Formula & Space group & Functional & Remark & Result \\
\hline
tetragonal PaCoPN & P4/nmm, no. 129 & DFT-r2SCAN & - & unit cell volume 113.8 Å³; number of formula units Z 2 \\
orthorhombic Al-Sc-In compound AlSc2In & Pmmm, no. 47 & DFT-HSE06 & - & unit-cell volume 83.45 Å³; number of atoms in the cell 4 \\
ZnInF5 & C2/c & DFT-HSE06 & - & unit cell volume 383.2 Å³; number of atoms in the cell 28 \\
tetragonal Na2CdGeS4 & I-4, no. 82 & r2SCAN+rVV10 & - & cell volume V (Z = 2) 387.2 Å³ \\
tetragonal copper iron antimonide CuFeSb & P4/nmm, no. 129 & rVV10 & - & volume of the conventional unit cell 98.95 Å³; number of atoms in the cell 6 \\
Sn4WO11 & P-1 & DFT-PBEsol & - & unit cell volume 385.6 Å³; number of atoms in the cell 32; volume per atom 12.05 Å³ \\
monoclinic mercury zinc sulfide HgZn2S3 & Cm, no. 8 & DFT-HSE06 & - & cell volume V 262.3 Å³; number of atoms in the cell 12 \\
Sr2HfSnO6 & P4/mmm & DFT-PBEsol & - & cell volume (Z = 1) 136.3 Å³ \\
Cs5Na3Te8 & Cm & PET-OMat-S+D3(BJ) (machine-learned potential) & doubtful: the cells may differ in a second way, such as a distortion that only some of them made, so their differences needn't come from the stated change & unit-cell volume 1287 Å³; number of formula units Z 2 \\
tetragonal yttrium tin selenide Y5SnSe4 & I4/m, no. 87 & r2SCAN+rVV10 & - & volume of the conventional unit cell 500.4 Å³; number of formula units Z 2 \\
HRhS2 & Pmn21 & r2SCAN+D3(BJ) & - & unit cell volume 125.0 Å³; number of atoms in the cell 8 \\
trigonal indium gallium aluminum nitride InGaAlN3 & P3m1, no. 156 & DFT-PBEsol & - & conventional cell volume 148.6 Å³; number of formula units Z 2; volume per atom 12.38 Å³ \\
tetragonal Ti2PtNiCu2Al2 & P-4m2, no. 115 & vdW-DF & - & cell volume (8 atoms) 114.8 Å³ \\
Cd3Se2Te & P31m & DFT-r2SCAN & - & volume of the conventional unit cell (Z = 2) 371.4 Å³ \\
orthorhombic strontium indium selenide SrIn2Se4 & Cccm, no. 66 & DFT-r2SCAN & - & unit-cell volume 835.4 Å³; number of atoms in the cell 28; volume per atom 29.83 Å³ \\
tetragonal bismuth indium nitride BiInN2 & P4/mmm, no. 123 & PET-MAD-S 1.6 (machine-learned potential) & - & cell volume (Z = 1) 58.88 Å³ \\